{"compound": "Be2 Hg1 I6 In2", "space_group": "P-1, #2", "method": "r2SCAN+rVV10", "NN Be–I separation [Å]": 2.36, "NN Hg–In separation [Å]": 3.10}
{"compound": "VWRu", "space_group": "P4/nmm", "method": "DFT (r2SCAN)", "NN V–Ru separation [Å]": 2.53, "distance between nearest tungsten atoms [Å]": 2.66}
{"compound": "K2Te", "space_group": "Fm-3m", "method": "r2SCAN+rVV10", "NN K–Te separation [Å]": 3.52}
{"compound": "Br6 K1 Rb2 Sc1", "space_group": "P2₁/c, #14", "method": "r2SCAN+rVV10", "NN Sc–Br separation [Å]": 2.64, "NN K–Br separation [Å]": 3.13, "NN Rb–Br separation [Å]": 3.39}